AuN₂Te (No. 2) was studied in r2SCAN+rVV10 shifted to the HSE06 gap, where its calculated energy difference ΔE (absorption onset minus band gap) equals 0.46 eV, its photon energy hν at the 10 per micron onset of direct absorption equals 1.94 eV and its η$_{max}$ of an ideal 0.5 μm thick solar cell (direct transitions only) equals 17.2 %. Within r2SCAN+rVV10 shifted to the HSE06 gap, SnLa$_{2}$I$_{8}$ (C2/m, #12) is found to have a calculated energy difference ΔE (absorption onset minus band gap) of 0.39 eV, a photon energy hν at the 10 per micron onset of direct absorption of 2.98 eV, a direct optical absorption coefficient α at λ = 589 nm of 0.00 per μm and a η$_{max}$ of an ideal 0.5 μm thick solar cell (direct transitions only) of 6.6 %. Na4Y3CrS8 (R-3m) was studied in r2SCAN shifted to the HSE06 gap, where its calculated energy difference ΔE (absorption onset minus band gap) equals 0.36 eV, its photon energy hν at the 10 per micron onset of direct absorption equals 3.08 eV, its direct optical absorption coefficient α at λ = 589 nm equals 0.00 per μm and its η$_{max}$ of an ideal 0.5 μm thick solar cell (direct transitions only) equals 9.5 %. Within r2SCAN shifted to the HSE06 gap, Ba$_{3}$P$_{14}$ (P2$_{1}$/c, #14) is found to have a calculated energy difference ΔE (absorption onset minus band gap) of 0.12 eV, a photon energy hν at the 10 per micron onset of direct absorption of 2.76 eV, a direct optical absorption coefficient α at λ = 589 nm of 0.00 per μm and a η$_{max}$ of an ideal 0.5 μm thick solar cell (direct transitions only) of 10.4 %. Within r2SCAN shifted to the HSE06 gap, Zn5SeS4 (P3m1) is found to have a calculated energy difference ΔE (absorption onset minus band gap) of 0.36 eV, a photon energy hν at the 10 per micron onset of direct absorption of 4.49 eV, a direct optical absorption coefficient α at λ = 589 nm of 0.00 per μm and a η$_{max}$ of an ideal 0.5 μm thick solar cell (direct transitions only) of 5.0 %. Within r2SCAN shifted to the HSE06 gap + spin-orbit coupling, YbB$_{2}$H$_{8}$ (Fddd, #70) is found to have a calculated energy difference ΔE (absorption onset minus band gap) of 0.00 eV, a photon energy hν at the 10 per micron onset of direct absorption of 2.99 eV, a direct optical absorption coefficient α at λ = 589 nm of 0.00 per μm and a η$_{max}$ of an ideal 0.5 μm thick solar cell (direct transitions only) of 16.3 %. Within r2SCAN+U shifted to the HSE06 gap, WTiCa$_{2}$O$_{6}$ (P$\bar{1}$, #2) is found to have a calculated energy difference ΔE (absorption onset minus band gap) of 1.09 eV, a photon energy hν at the 10 per micron onset of direct absorption of 1.66 eV, a direct optical absorption coefficient α at λ = 589 nm of 27 per μm and a η$_{max}$ of an ideal 0.5 μm thick solar cell (direct transitions only) of 1.8 %. Within r2SCAN+U+rVV10 shifted to the HSE06 gap, V$_{3}$IBr$_{7}$ (Cm, #8) is found to have a calculated energy difference ΔE (absorption onset minus band gap) of 0.02 eV, a photon energy hν at the 10 per micron onset of direct absorption of 1.24 eV, a direct optical absorption coefficient α at λ = 589 nm of 0.00 per μm and a η$_{max}$ of an ideal 0.5 μm thick solar cell (direct transitions only) of 25.7 %.